Calculated properties

Formula & Space group & Functional & Imaginary refractive index k of the film at 248 nm & Film refractive index at 248 nm \\
\hline
ScInMoO$_{6}$ & Pnc2 & r²SCAN with the gap of HSE06, with independent particles & 1.61 & 2.52 \\
PbO2 & Pnma & r²SCAN, with independent particles & 0.73 & 2.12 \\